DFT results

NaGe$_{3}$P$_{3}$ (Pmc2$_{1}$) (on the r2SCAN structure) was studied in evGW0, where its calculated E$_{g}$^dir equals 2.39 eV.